Mo1 Nb3 Ru2 [Cmmm, orthorhombic] (biaxially strained by -0.75% in the (001) plane) was studied in PET-MAD-S 1.6 (machine-learned potential), where its lowest optical phonon at the zone centre (negative if imaginary) equals 114.8 cm⁻¹.

Within HSE06, CaNbO2N [Pmc21] is found to have a theoretical band gap of 2.77 eV. When CaNbO2N (Pnma) is measured, the optical gap is 1.9 eV (powder, diffuse reflectance onset).

Within r2SCAN, SrCaLaSbO6 [Pc] is found to have a mean phonon frequency (Sr) of 135 cm-1, a mean phonon frequency (Ca) of 262 cm-1, a mean phonon frequency (La) of 127 cm-1, a mean phonon frequency (Sb) of 244 cm-1 and a mean phonon frequency (O) of 398 cm-1.

As4 Ni1 Pd3 Zr3 [Pm, monoclinic] was studied in r2SCAN, where its elastic constant (C44) equals 60.9 GPa, its elastic constant (C55) equals 51.5 GPa, its elastic constant (C66) equals 74.7 GPa, its elastic constant (C15) equals -1.7 GPa, its elastic constant (C25) equals -0.9 GPa and its elastic constant (C35) equals -7.9 GPa.